A random alloy of PbTeS (S content 25.7%) (space group Fm-3m, No. 225) was studied in HSE06, where its calculated Eg bowing factor equals -0.27 eV. A random alloy of SrScTbS4 (space group Pnma, No. 62) was studied in HSE06 (remark: 4f levels left out), where its calculated Eg bowing factor equals -0.01 eV.